r²SCAN run on Ca3Pt2Ge3 (space group Cmcm) finished: G = 38 GPa, Young's modulus of elasticity = 99 GPa
r²SCAN+rVV10 run on Ge₁₀As₁₃Te₇₇ glass (at.%) (remark: a learned potential made the glass) finished: volumetric mass density = 5.495 g/cc, Young's modulus of elasticity = 18.840 GPa, average CN = 2.467, mean bond distance = 2.717 angstrom, ΔEf = 0.096 eV per atom
r²SCAN run on KBaBO₃ (space group No. 12), (001) face finished: E_vac − E_VBM = 3.2 eV
r²SCAN run on Ta₄Nb₃Mo₄ (space group No. 12) finished: formation energy from the elements = -0.1 eV per atom
r²SCAN run on Pt₅Pd₇ (space group No. 8), Ni_Pd defect (site 4 of 7), 1/21 substitution finished: DOS near EF (about ±0.4 eV) = 1.336 states/eV per atom, degree of spin polarisation around EF = -19.40 %
r²SCAN run on BiScO4 (space group P2/c), (010) surface, ending in 2 O over Bi, from the bulk band edges finished: E_vac − E_VBM = 7.5 eV
r²SCAN run on La₂ScZrPt₂ (space group No. 72) finished: formation energy from the elements = -1.0 eV per atom
HSE run on amorphous La2Si2O7, interstitial Na (remark: this method failed its lab check; a learned potential made the glass; the carrier often lies away from the defect) finished: CTL standard deviation across sites, (+1/0), relative to E_VBM = 0.31 eV